First-principles data

La2Cu4Ga3Si (P-4m2, #115)
functional: r2SCAN
unit cell volume (Z = 1): 180.1 Å³
volume per atom: 18.01 Å³

Sn2Zn2SeTe3 (Cmmm, #65)
functional: PBEsol
unit cell volume: 412.9 Å³
number of formula units Z: 2